{"formula": "rock-salt LaAs", "sg": "Fm-3m", "xc": "r2SCAN meta-GGA", "volume of the conventional unit cell (8 atoms) [Å³]": 238.5}
{"formula": "Tl2PbOsO6", "sg": "R-3", "xc": "r2SCAN meta-GGA", "volume of the conventional unit cell (hexagonal axes, Z = 3) [Å³]": 462.3, "volume per atom [Å³]": 15.41}